Simulation summary

Q: What does revTPSS give for γ-titanium monoaluminide?
A: The cell volume V is 31.75 Å³ and the number of atoms in the cell is 2.

Q: What does PBEsol give for ZnCd3Te4 in P-43m, No. 215?
A: The cell volume V is 260.4 Å³ and the number of formula units Z is 1.

Task: estimate the TM result for LaSnSbO6 in P-31m, No. 162.
Answer: cell volume V 261.4 Å³ and number of formula units Z 2

Q: What does rev-vdW-DF2 give for Nb3TeS5 in P31m, No. 157?
A: The cell volume V (9 atoms) is 183.1 Å³.

Q: What does HSE06 give for RbKNaSb in P6_3mc, No. 186?
A: The cell volume V (8 atoms) is 318.7 Å³.

Task: estimate the r2SCAN result for Mg4La4Li3CdIn4 in P-43m, No. 215.
Answer: cell volume V 409.0 Å³ and number of formula units Z 1

Q: What does PBE give for Pb2WO5 in C2/m, No. 12?
A: The cell volume V is 604.3 Å³, the number of formula units Z is 4 and the volume per atom is 18.88 Å³.

Q: What does LC-ωPBE give for CsRbPdCl4 in Pmmm?
A: The cell volume V (Z = 1) is 251.1 Å³.

Task: estimate the r²SCAN+D4 result for rock-salt NaF in Fm-3m.
Answer: cell volume V 95.03 Å³, number of formula units Z 4 and volume per atom 11.88 Å³

Task: estimate the N12-SX result for Hg2TeSe in P-4m2.
Answer: cell volume V 130.1 Å³ and number of formula units Z 1

Q: What does rVV10 give for NbV2Rh3 in P4/mmm, No. 123?
A: The cell volume V is 88.33 Å³, the number of formula units Z is 1 and the volume per atom is 14.72 Å³.

Task: estimate the r²SCAN+D3(BJ) result for ZrS2 in P63mc.
Answer: cell volume V (Z = 2) 138.1 Å³ and volume per atom 23.01 Å³

Task: estimate the LDA result for hcp titanium.
Answer: cell volume V (2 atoms) 32.20 Å³

Task: estimate the r2SCAN result for ZrAuZn4 in P6/mmm, No. 191.
Answer: cell volume V 95.82 Å³ and number of formula units Z 1

Task: estimate the rev-vdW-DF2 result for ordered Ge1.5Si0.5C3 in R3m, No. 160.
Answer: cell volume V (hexagonal axes) 326.5 Å³, number of atoms in the cell 30 and volume per atom 10.88 Å³

Q: What does MACE-MPA-0 (machine-learned potential) give for Sn3ZrPtS7 in I4mm, No. 107?
A: The cell volume V (24 atoms) is 594.8 Å³.

Task: estimate the r2SCAN result for RbK2Mg2F7 in I4/mmm.
Answer: cell volume V 341.0 Å³, number of formula units Z 2 and volume per atom 14.21 Å³

Task: estimate the PET-OMat-S (machine-learned potential) result for ZnNiTe2 in P-3m1, No. 164.
Answer: cell volume V 84.08 Å³ and number of formula units Z 1

Task: estimate the PBEsol result for Ni5Pt3Si4 in I-42m, No. 121.
Answer: cell volume V (24 atoms) 319.8 Å³

Q: What does PBEsol give for zincblende aluminium arsenide?
A: The cell volume V is 183.4 Å³, the number of atoms in the cell is 8 and the volume per atom is 22.92 Å³.

Task: estimate the r²SCAN+rVV10 result for Sb4Te3Se3 in Pmc2_1, No. 26.
Answer: cell volume V 630.2 Å³ and number of formula units Z 2

Task: estimate the r2SCAN result for Mg2ScAs2 in P-3m1.
Answer: cell volume V (5 atoms) 103.9 Å³ and volume per atom 20.78 Å³

Q: What does r2SCAN give for SrCu2GeS4 in C2, No. 5?
A: The cell volume V (16 atoms) is 339.0 Å³ and the volume per atom is 21.19 Å³.

Q: What does vdW-DF3-opt2 give for ZrScInAl in I4/mmm, No. 139?
A: The cell volume V (16 atoms) is 324.7 Å³ and the volume per atom is 20.29 Å³.